Computed values

According to AFQMC, GaH4Rb (F-43m) has a cohesive energy of 2.429 eV/atom.
According to r2SCAN, CoGd2Ge2 (C2/m) has a cohesive energy of 4.84 eV/atom.
At the AFQMC level, BrHOSr (P6_3mc) shows a cohesive energy of 4.254 eV/atom.
According to r2SCAN, Ca4Sr11 (P4_2/mnm) has a cohesive energy of 1.82 eV/atom and a density of 2.32 g/cm³.
At the r²SCAN+rVV10 level, Ba6Bi2Rh (P2_1/c) shows a cohesive energy of 3.41 eV/atom, a density of 5.56 g/cm³ and a formation energy with spin-orbit coupling of -0.705 eV/atom.